Q: What does HSE06 + SOC give for electrons in barium hexafluoroplumbate(IV) (BaPbF₆) (R3̄, rhombohedral)?
A: The highest power factor over relaxation time (300 K) is 3.5 ×10¹⁰ W/(m K² s), the highest power factor over relaxation time (600 K) is 9.3 ×10¹⁰ W/(m K² s) and the highest power factor over relaxation time (900 K) is 15 ×10¹⁰ W/(m K² s).

Task: estimate the r²SCAN result for Li₂MgZnAs₂ (P4̄m2, tetragonal).
Answer: hole mass (harmonic mean over directions) 0.350 m_e

Q: What does r2SCAN+rVV10 give for C₂H₃KN₈O₂ (P1̄, triclinic) (remark: without LO-TO splitting)?
A: The highest zone-center phonon is 3599 cm-1.

Task: estimate the r2SCAN+rVV10 result for RbTh₂Se₆ (Immm, orthorhombic).
Answer: volume 29.4 Å³/atom

Task: estimate the r2SCAN+rVV10 result for Rb2PaCl7 (C2/c).
Answer: nearest neighbours (Pa–Cl) 2.59 Å and nearest neighbours (Rb–Cl) 3.26 Å

Q: What does r²SCAN give for gallium(II) oxide (GaO) (Immm, orthorhombic) (at 300 K)?
A: The lattice thermal conductivity (a) is 14 W/(m K), the lattice thermal conductivity (b) is 15 W/(m K) and the lattice thermal conductivity (c) is 15 W/(m K).

Q: What does r²SCAN give for ZrZn₁₂ (I4/mmm, tetragonal)?
A: The shear modulus is 62.2 GPa, the Young's modulus is 156 GPa, the Poisson ratio is 0.26, the density is 7.68 g/cm³, the hydrostatic bulk modulus is 106 GPa and the universal anisotropy index is 0.44.

Q: What does r²SCAN give for a (0001) slab of TiMo₂C₂ (P3̄m1, trigonal)?
A: The work function is 4.71 eV.

Q: What does HSE give for CuMgBeAlS₄ (P2₁, monoclinic)?
A: The calculated band gap is 3.61 eV.

Q: What does HSE give for Sr₂RhTeO₆ (C2/m, monoclinic)?
A: The calculated band gap is 2.28 eV.

Task: estimate the HSE06 + SOC result for ZnIn2SnSb4 (I-42m).
Answer: undoped Seebeck coefficient (a, 300 K) -295 μV/K, undoped Seebeck coefficient (a, 600 K) -166 μV/K, undoped Seebeck coefficient (a, 900 K) -141 μV/K, undoped Seebeck coefficient (c, 300 K) -292 μV/K, undoped Seebeck coefficient (c, 600 K) -151 μV/K and undoped Seebeck coefficient (c, 900 K) -106 μV/K

Task: estimate the HSE result for actinium phosphide (AcP) (Fm3̄m, cubic).
Answer: formation energy -1.70 eV/atom